r2SCAN+rVV10 run on K4Hg3Sn3F18 (potassium mercury tin fluoride) in P-3 finished: computed least direct gap = 2.54 eV
HSE06 run on SbSeI in Pnma finished: computed least direct gap = 1.98 eV